Computed values

[r²SCAN] CuTiZn (P6̄2m): cell volume V (9 atoms) = 125.7 Å³
[PBEsol] InLaTe₂ (R3m): cell volume V (hexagonal axes, Z = 3) = 430.0 Å³
[r²SCAN] La2PdAs2 (P63/mmc): cell volume V = 254.2 Å³, number of atoms in the cell = 10
[LDA] brucite (H₂MgO₂): cell volume V (5 atoms) = 36.59 Å³, volume per atom = 7.319 Å³
[rev-vdW-DF2] AlBN₂ (C2/m): cell volume V = 174.4 Å³, number of atoms in the cell = 16
[MACE-MPA-0 (machine-learned potential)] ordered Ge₀.₅Si₀.₅O₂ (C222₁): cell volume V (24 atoms) = 376.2 Å³, volume per atom = 15.67 Å³
[BEEF-vdW] AsScTe (P4/nmm): cell volume V (6 atoms) = 136.7 Å³
[PBE] CrTe₂Tl (P4/mmm): cell volume V (Z = 1) = 112.1 Å³
[r²SCAN] AlCCrV (R3m): cell volume V (hexagonal axes, Z = 3) = 139.6 Å³, volume per atom = 11.63 Å³
[PET-OMat-S (machine-learned potential)] B₂Fe₄MnSi (I4/mcm): cell volume V = 311.6 Å³, number of formula units Z = 4
[LDA] AgCo₂Cu (Pmm2): cell volume V (Z = 1) = 47.68 Å³
[MACE-MPA-0+D3(BJ) (machine-learned potential)] Bi3GaO6 (R3): cell volume V (hexagonal axes, 30 atoms) = 441.2 Å³
[r²SCAN] FeNbSn (P6̄2m): cell volume V (9 atoms) = 150.6 Å³, volume per atom = 16.73 Å³
[PET-OMAD-S (machine-learned potential)] chalcopyrite-type CuN₂P: cell volume V (Z = 4) = 151.2 Å³
[PBEsol] GeSn4C5 (R3m): cell volume V (hexagonal axes) = 466.8 Å³, number of formula units Z = 3
[rVV10] Al₃GaGe₄Se₄ (Pm): cell volume V = 304.5 Å³, number of atoms in the cell = 12
[r²SCAN+rVV10] Cs2CdI2Br2 (Ama2): cell volume V = 1233 Å³, number of atoms in the cell = 28
[r²SCAN] NOSb (I2₁2₁2₁): cell volume V (12 atoms) = 240.2 Å³
[PBE+D3(BJ)] tantalum(IV) sulfide (C2/m): cell volume V (Z = 2) = 111.1 Å³
[PBEsol] AlP₃ (R3̄m): cell volume V (hexagonal axes) = 396.2 Å³, number of atoms in the cell = 24
[HSE06+D3] AuHS (Aem2): cell volume V = 222.7 Å³, number of atoms in the cell = 12
[r²SCAN] B₂Co₂Y (Fddd): cell volume V = 475.6 Å³, number of formula units Z = 8
[r²SCANh] Be₈GaTe₁₂Zn₃ (P1): cell volume V (Z = 2) = 1181 Å³, volume per atom = 24.61 Å³
[OFR2] AuPt₂Sc₃ (P4/mmm): cell volume V = 107.9 Å³, number of formula units Z = 1, volume per atom = 17.98 Å³
[PBE] As₄CdGeP₂ (P6̄m2): cell volume V (8 atoms) = 158.3 Å³, volume per atom = 19.78 Å³
[PBEsol] CoCuNiW (F4̄3m): cell volume V (Z = 4) = 189.1 Å³, volume per atom = 11.82 Å³
[PBEsol] CaPb₂Te₃ (Immm): cell volume V (Z = 2) = 394.5 Å³
[PBEsol] FeSe (P63/mmc): cell volume V (4 atoms) = 58.63 Å³, volume per atom = 14.66 Å³
[MACE-MPA-0 (machine-learned potential)] ordered Sn₀.₅Ge₀.₅ (R3̄m): cell volume V (hexagonal axes) = 347.0 Å³, number of atoms in the cell = 12
[optB86b-vdW] LaRu₂Si₂Y (P4mm): cell volume V (6 atoms) = 120.7 Å³
[r²SCAN] B₂Ni₃Y (P6/mmm): cell volume V = 66.18 Å³, number of atoms in the cell = 6
[PBEsol] CuSn₄ (Ccce): cell volume V = 466.9 Å³, number of formula units Z = 4, volume per atom = 23.34 Å³